Calculated properties

As measured, MoO3 (Pnma) has a surface ionisation energy of 9.5 eV and a surface electron affinity of 6.4 eV. The (010) surface of MoO3 (Ama2) was studied in HSE06, as a correction to r2SCAN, where its surface IP (HSE06) equals 9.47 eV and its E_vac − EC (HSE06) equals 6.73 eV.
Within HSE06, as a correction to r2SCAN+rVV10, the MnRb2F8(001) surface (Pnma) (remark: the crystal distorts in a learned potential) is found to have a surface IP (HSE06) of 9.50 eV and an EA (HSE06, most stable surface) of 7.40 eV.
Within HSE06, as a correction to r2SCAN+rVV10, the (110) surface of Al4Sb3As (P-43m) is found to have a surface IP (HSE06) of 5.27 eV and an EA (HSE06, most stable surface) of 3.75 eV.
the ZnCu2SiTe4(001) surface (I-42m) was studied in HSE06, as a correction to r2SCAN+rVV10 (remark: about 0.3 eV more on a face of like energy), where its surface IP (HSE06) equals 4.76 eV and its EA (HSE06, most stable surface) equals 3.59 eV.
Within HSE06, as a correction to r2SCAN+rVV10, the (110) surface of BaTe3 (P-421m) is found to have a surface IP (HSE06) of 3.62 eV and an E_vac − EC (HSE06) of 2.12 eV.
The (011) surface of K2PtTe2 (Immm) was studied in HSE06, as a correction to r2SCAN+rVV10, where its surface IP (HSE06) equals 3.88 eV and its EA (HSE06, most stable surface) equals 2.36 eV.
Within HSE06, as a correction to r2SCAN+rVV10, the (110) facet of palladium selenate (PdSeO4) (C2/c) is found to have a surface IP (HSE06) of 7.81 eV and an E_vac − EC (HSE06) of 4.66 eV.